r2SCAN+U predicts that NbVO$_{4}$ (P2$_{1}$/c, No. 14) has a single-crystal elastic constant C44 of 80.7 GPa, a single-crystal elastic constant C55 of 64.9 GPa, a single-crystal elastic constant C66 of 98.1 GPa, a single-crystal elastic constant C15 of 6.4 GPa, a single-crystal elastic constant C25 of 10.6 GPa and a single-crystal elastic constant C35 of -8.6 GPa. r2SCAN+rVV10 shifted to the HSE06 gap gives NaSr2PuTe4 (P2/m) a n$_{∞}$ of 2.45, a clamped-ion dielectric permittivity ε(∞) of 6.00, a refractive index at 589 nm of 2.69, a birefringence Δn at long wavelengths of 0.109, a birefringence at a wavelength of 589 nm of 0.216 and an optical absorption edge at 1 μm⁻¹ (direct transitions only) of 1.82 eV. r2SCAN gives Fe$_{2}$PtO (C2, No. 5) a magnetisation μ$_{0M}$ of 1.65 T and a degree of spin polarisation at the Fermi energy of -50 %. r2SCAN predicts that Ba$_{2}$Pd$_{4}$CuGa$_{3}$ (P$\bar{4}$m2, No. 115) has an electric field gradient V$_{zz}$ at Ba of -1.95 ×10²¹ V/m², a η$_{Q}$(Ba) of 0.99, a magnitude of the Ba quadrupole coupling constant of 11.1 MHz, a highest zero-field quadrupole resonance frequency of the Ba nuclei of 6.40 MHz, an electric field gradient V$_{zz}$ at Cu of 1.69 ×10²¹ V/m² and a η$_{Q}$(Cu) of 0.00.